Formula  Symmetry  Method  Result
Ba2 Ge2 Sr1  Immm, #71  r²SCAN  quadrupole coupling size (Sr) 119 MHz; highest NQR line (Sr) 19.8 MHz; field gradient Vzz (Ge) 12.5 ×10²¹ V/m²; field gradient's asymmetry (Ge) 0.44; quadrupole coupling size (Ge) 59.3 MHz; highest NQR line (Ge) 9.74 MHz
Ce2InGe2  P4/mbm  r²SCAN  quadrupole coupling size (Ge) 54.4 MHz; highest NQR line (Ge) 9.07 MHz